Calculated properties

compound  space group  case  theory  remark  result
ThRh2Ge2  I4/mmm  -  DFT-r2SCAN  -  average interband ε₂ between 800 and 2500 nm 29
RbGeVTe3  P21/m  -  r²SCAN+rVV10  -  ΔEf -0.61 eV atom⁻¹
HfO2  Pca21  interstitial Ag  DD-RSH-CAM  further charges may be stable  (+3/+2) defect level above the top of the valence band 1.20 eV; (+3/+2) defect level below the bottom of the conduction band 5.99 eV; (+2/+1) defect level above the top of the valence band 1.87 eV; (+2/+1) defect level below the bottom of the conduction band 5.31 eV; (+1/−1) defect level above the top of the valence band 5.20 eV; (+1/−1) defect level below the bottom of the conduction band 1.98 eV
BaLa2Zn3  P4/mmm  neutral antisite Zn on the La sublattice (Zn_La), 24 atoms/cell  DFT-r2SCAN  -  mean radial displacement of the defect's first coordination shell (positive outward) -0.293 Å; largest displacement magnitude among host-lattice atoms 0.755 Å
Ag2CuCoF6  P21/c  -  r²SCAN+U  -  calculated band gap 0.55 eV
La2Mg3Zn3Ge3  P-62m  -  DFT-r2SCAN  -  germanium 4s occupation number per atom 1.5; barycentre of the filled part of the Ge 4s band referenced to the Fermi energy -8.93 eV; germanium 4p occupation number per atom 3.8; barycentre of the filled part of the Ge 4p band referenced to the Fermi energy -2.72 eV
CsNaTiF6  Pbcm  -  DFT-r2SCAN  -  highest polar LO phonon frequency 667 cm-1
Y3Se2S2  C2/m  -  r²SCAN+rVV10  -  colour parameter L* 42; CIE 1976 a* coordinate 0.00; CIELAB b* -15; C*ab 15